Simulation summary

Formula	Space group	Case	Functional	Result
Sn₅In₁₂Mg₂	C2/m, No. 12	-	r²SCAN	resistivity–mean free path product along the worst axis 21.0 ×10⁻¹⁶ Ω m²
Sr3TiMoO7	Imm2	-	r2SCAN+U	ΔE_hull 12 meV atom⁻¹; ρ 5.38 g/cm^3
SnIn₂MgAs₄	I4̄2m, No. 121	Zr_In center, in the growth environment that most promotes this defect	r2SCAN+rVV10 with HSE06 band edges	E_f(q = +1, EF = E_VBM) 1.01 eV; E_f(q = 0, EF = E_VBM) 1.92 eV
Ga₅Co₆Ge	Cmmm, No. 65	-	r²SCAN	partial DOS of Co 3d states at EF per eV and Co atom 0.37; partial DOS of Ga 4s states at EF per eV and Ga atom 0.014; partial DOS of Ga 4p states at EF per eV and Ga atom 0.10; partial DOS of Ge 4s states at EF per eV and Ge atom 0.023; partial DOS of Ge 4p states at EF per eV and Ge atom 0.12
olivine Mg₂SiO₄	-	-	r²SCAN	dominant Raman mode frequency 825 cm-1; area % of the strongest Raman peak 40; scattering efficiency of the strongest Raman-active phonon 24 ×10⁻⁹ per cm per sr; differential Raman cross section per unit volume summed over all lines 59 ×10⁻⁹ per cm per sr; ⟨ε∞⟩ 2.72
InMnCuSe₃	Cm, No. 8	-	HSE	calculated band-gap energy 1.32 eV
Sr2YSe3	P-3m1	-	r2SCAN+rVV10	Drude plasma frequency 3.09 eV; rms Fermi velocity ⟨v_F²⟩^(1/2) 6.29 ×10⁵ m/s; ρ0λ product 32.9 ×10⁻¹⁶ Ω m²; min. plasma freq. 1.50 eV; ħω_p (max) 3.63 eV; ρλ along the most favorable axis 23.9 ×10⁻¹⁶ Ω m²
half-Heusler NbRuSb	F-43m	Nb 3d core level, reference: niobium, in space group 229	r²SCAN	BE relative to the VBM 203.51 eV; core-level ΔEb 1.21 eV; initial-state contribution to the core-level shift 0.99 eV; final-state relaxation component of ΔBE 0.22 eV
Hf₄SiTe₅	C2/m, No. 12	-	r2SCAN+rVV10	ratio of absorption cross-section to particle volume for a small sphere suspended in water at wavelengths of 400 to 700 nm 16 μm²/μm³; ratio of absorption cross-section to particle volume for a small sphere suspended in water at wavelengths of 700 to 1350 nm 5.1 μm²/μm³
CaGd2Al4SiO12	I41/acd	-	r2SCAN+U ΔSCF, scaled to measurement	estimated lowest 4f→5d absorption energy of Ce³⁺ 2.68 eV
Al₄Pt₂Co	R3̄m, No. 166	-	r²SCAN	avg. Bader vol. (Co) 14.4 Å^3; avg. Bader vol. (Pt) 32.6 Å^3; avg. Bader vol. (Al) 5.7 Å^3
Hf₃Te₂	I4/mmm, No. 139	neutral V_Te center, at the Te-rich extreme	r2SCAN+rVV10	formation energy before relaxation 3.46 eV
Ga₂Mg₃Se₆	R3, No. 146	-	ensemble Monte Carlo (on r2SCAN's valleys corrected by HSE06)	percentage fall in electron velocity from its maximum on doubling the field 19 %; peak electron drift velocity 1.26 10⁷ cm/s; applied field needed to bring electrons to 90% of their highest drift velocity 59 kV/cm; electron drift mobility in the field direction from Monte Carlo simulation 330 cm²/Vs; average carrier energy for electrons under a 100 kV/cm applied field 0.191 eV; electron v_avg from x = 0 to 50 nm under an applied field of 100 kV/cm 1.38 10⁷ cm/s
olivine Fe₂GeS₄	-	-	r2SCAN and HSE06	strongest infrared line wavenumber 371 cm-1; integrated molar absorption coefficient of the strongest IR band 300 km/mol; total IR intensity 2110 km/mol; ωLO,max 430 cm-1
1T-ZrS₂	-	-	rev-vdW-DF2	elastic stiffness c33 40.05 GPa; elastic stiffness c44 11.12 GPa; νH 0.216
Y3Sc2Sn3	P63/mcm	-	r²SCAN	bulk elastic modulus 71 GPa